First-principles data

monoclinic LiNpMo2O8 (#5) by r²SCAN+U => mean Bader charge (Li) 0.93 e, mean Bader charge (Np) 2.34 e, mean Bader charge (Mo) 2.79 e, mean Bader charge (O) -1.11 e
A-type dysprosium oxide by PBE0 => formation energy -3.7 eV per atom [expt.: Dy2O3 (Ia-3): formation enthalpy = -1863.1 kJ/mol, or -3.8619 eV/atom (298 K)]
tetragonal silver indium selenide, at T = 300 K by r²SCAN+rVV10 => frequency below which heat is carried (50%) 33 cm-1, frequency below which heat is carried (90%) 94 cm-1
monoclinic C6H20N2S6 (#13) by HSE => computed least direct gap 2.88 eV, computed band gap with spin-orbit coupling 2.86 eV
rhombohedral Bi3AsTe6 (#160), Te vacancy (V_Te), Wyckoff site 3a, x = 0, y = 0, z = 0.7 by DD-RSH-CAM (remark: further charges may be stable) => transition level above valence band (+2/0) 0.44 eV, transition level below conduction band (+2/0) 0.07 eV
monoclinic manganese antimony telluride (#12) by r²SCAN+rVV10 => sizes of spin moments (with spin-orbit coupling, Mn) 4.37 μB
D1a WNi4, +2.4% [110] uniaxial strain, lateral dimensions fixed by PET-OMAD-S (machine-learned potential) => energy relative to the unstrained cell 6.979 meV/atom, uniaxial stress, positive in tension 8.004 GPa
monoclinic Mn3Sb(PO4)4 (#8), 121Sb Mössbauer effect by r²SCAN => mean isomer shift against InSb -1.46 mm/s